crystal & space group & theory & result \\
\hline
FeZr2Hf & C2/m, No. 12 & r²SCAN & d_NN(Zr–Fe) 2.60 Å; d_NN(Hf–Fe) 2.66 Å \\
Rh6Sn5B2 & P-62m & r²SCAN & d_NN(Rh–B) 2.16 Å; d_NN(Sn–B) 2.66 Å; d_NN(Rh–Sn) 2.68 Å \\
Nb3SeBr7 & P3m1, No. 156 & r²SCAN+rVV10 & d_NN(Nb–Se) 2.52 Å; d_NN(Nb–Br) 2.55 Å \\
Zr2Li3NaS6 & C2/m, No. 12 & r²SCAN & d_NN(Zr–S) 2.39 Å; d_NN(Li–S) 2.58 Å; d_NN(Na–S) 2.76 Å \\
C10H13O11Pr & P-1, No. 2 & r²SCAN+rVV10 & d_NN(H–O) 0.97 Å; d_NN(H–C) 1.08 Å; d_NN(C–O) 1.25 Å; C–C nearest-neighbor distance 1.38 Å; d_NN(Pr–O) 2.47 Å \\
Zn2MgBaBr8 & P-3, No. 147 & r²SCAN+rVV10 & d_NN(Zn–Br) 2.40 Å; d_NN(Mg–Br) 2.64 Å; d_NN(Ba–Br) 3.64 Å \\
Be2KH5 & C2, No. 5 & r²SCAN & d_NN(Be–H) 1.40 Å; d_NN(K–H) 2.60 Å \\
Ni2GeSi & P21/m, No. 11 & r²SCAN & d_NN(Ni–Si) 2.26 Å; d_NN(Ni–Ge) 2.33 Å \\
TaBaF7 & Pa-3, No. 205 & r²SCAN & d_NN(Ta–F) 1.93 Å; d_NN(Ba–F) 2.73 Å \\
CoLa2CaSr & P4/mmm, No. 123 & r²SCAN & d_NN(La–Co) 2.72 Å; d_NN(Ca–Co) 3.01 Å; d_NN(Sr–Ca) 3.84 Å \\
potassium tetrachlorocobaltate (K2CoCl4) & P21/c, No. 14 & r²SCAN+U+rVV10 & d_NN(Co–Cl) 2.27 Å; d_NN(K–Cl) 3.07 Å \\
Heusler GaFeNi2 & - & r²SCAN & d_NN(Ni–Fe) 2.47 Å; d_NN(Ni–Ga) 2.47 Å \\
InPtNi2 & I-4m2, No. 119 & r²SCAN & d_NN(Ni–In) 2.70 Å; Ni–Ni nearest-neighbor distance 2.70 Å; d_NN(Ni–Pt) 2.70 Å \\
BaCs2Cl4 & Pbam, No. 55 & r²SCAN+rVV10 & d_NN(Ba–Cl) 3.01 Å; d_NN(Cs–Cl) 3.41 Å \\
NpMgKCl6 & P-31c, No. 163 & r²SCAN+U & d_NN(Mg–Cl) 2.52 Å; d_NN(Np–Cl) 2.76 Å; d_NN(K–Cl) 3.15 Å \\
Sc6SbAs3S2 & C2/m & r²SCAN & d_NN(Sc–As) 2.65 Å; d_NN(Sc–S) 2.66 Å; d_NN(Sc–Sb) 2.82 Å \\
Au3La2Ge5 & Ibam, No. 72 & r²SCAN & d_NN(Au–Ge) 2.50 Å; d_NN(La–Ge) 3.31 Å \\
PaCrBi2O6 & P1, No. 1 & r²SCAN+U & d_NN(Cr–O) 1.95 Å; d_NN(Pa–O) 2.05 Å; d_NN(Bi–O) 2.13 Å \\
AlPt2Sr2 & Fdd2, No. 43 & r²SCAN & d_NN(Pt–Al) 2.53 Å; d_NN(Sr–Pt) 3.13 Å \\
Sr2EuAmO6 & P21/c & r²SCAN & d_NN(Am–O) 2.12 Å; d_NN(Eu–O) 2.30 Å; d_NN(Sr–O) 2.50 Å \\
C14H18CoN12O8 & P-1, No. 2 & r²SCAN+rVV10 & d_NN(O–H) 0.97 Å; d_NN(C–H) 1.08 Å; d_NN(C–O) 1.26 Å; N–N nearest-neighbor distance 1.31 Å; d_NN(C–N) 1.33 Å; d_NN(Co–O) 2.06 Å \\
NaLiCa2F6 & R3 & r²SCAN & d_NN(Li–F) 2.03 Å; d_NN(Na–F) 2.19 Å; d_NN(Ca–F) 2.22 Å \\
TaHoCa2O6 & P21/c, No. 14 & r²SCAN & d_NN(Ta–O) 1.98 Å; d_NN(Ho–O) 2.22 Å; d_NN(Ca–O) 2.32 Å \\
C6N4S2Cl2 & P21/c, No. 14 & r²SCAN+rVV10 & d_NN(C–N) 1.35 Å; C–C nearest-neighbor distance 1.40 Å; d_NN(N–S) 1.60 Å; d_NN(C–Cl) 1.70 Å \\